compound  symmetry  functional  result
hafnium germanate (HfGeO₄)  I4₁/amd  DFT-r2SCAN  volume of the unit cell (Z = 4) 278.6 Å³; volume per atom 11.61 Å³
Sc₂AgCu₂  I4/mmm  DFT-HSE06  unit cell volume (Z = 2) 172.9 Å³
PbHfMoO₆  F4̄3m  PET-MAD-S 1.6 (machine-learned potential)  unit cell volume 503.6 Å³; number of atoms in the cell 36; volume per atom 13.99 Å³
Sn₂Cd₃STe₄  C2/m  DFT-PBEsol  unit-cell volume 541.7 Å³; number of formula units Z 2
antimony dioxide (SbO₂)  I4₁/amd  DFT-PBEsol  unit cell volume 186.5 Å³; number of atoms in the cell 12
Co₃RhSi₈  Pm3̄m  DFT-r2SCAN  cell volume (12 atoms) 157.1 Å³
sodium metaniobate (NaNbO₃)  Amm2  DFT (LDA)  volume of the unit cell (Z = 2) 121.1 Å³
Ag₇In₃  C2/m  DFT-r2SCAN  unit-cell volume 373.2 Å³; number of formula units Z 2
Ti3W2Al  P4/mmm  BEEF-vdW  cell volume V 97.32 Å³; number of formula units Z 1; volume per atom 16.22 Å³
CuAuZnSiSe₄  I4̄  DFT-r2SCAN  conventional cell volume 359.2 Å³; number of atoms in the cell 16
InAlAsSb  Pmm2  DFT-PBE  unit-cell volume (8 atoms) 235.0 Å³
HfSc₂Pt₂Ag₃  Amm2  DFT-HSE06  unit cell volume (Z = 2) 305.6 Å³
PbSiC₂  P6₃mc  DFT-PBE  unit-cell volume 114.7 Å³; number of formula units Z 2
FeCuAl  P4/nmm  DFT-PBEsol  unit cell volume (Z = 2) 71.53 Å³; volume per atom 11.92 Å³
SrGe₂P₂  C2/m  rVV10  conventional cell volume (Z = 2) 234.3 Å³
L12 TiPd₃  -  DFT-r2SCAN  unit cell volume (4 atoms) 58.98 Å³
ScRuPtSn  I-4m2  DFT-PBEsol  cell volume V 131.6 Å³; number of formula units Z 2; volume per atom 16.45 Å³
ordered In₀.₅Ga₀.₅N  Pmc2₁  DFT-PBEsol  unit-cell volume 106.4 Å³; number of atoms in the cell 8
KLi2(CO3)F  P6322  HSE06+D3  cell volume (16 atoms) 194.4 Å³
LaMnAl4  Pmma  DFT-r2SCAN  cell volume 225.6 Å³; number of atoms in the cell 12
VCr  Pm-3m  AM05  volume of the unit cell 23.74 Å³; number of atoms in the cell 2; volume per atom 11.87 Å³
zirconium(IV) oxide (ZrO₂)  Pca2₁  optB88-vdW  unit cell volume 139.0 Å³; number of formula units Z 4
lead(IV) fluoride (PbF₄)  I4/mmm  rev-vdW-DF2  unit-cell volume (10 atoms) 150.3 Å³
copper(I) arsenide (Cu₃As)  Pm3̄m  SCAN  volume of the unit cell (4 atoms) 49.71 Å³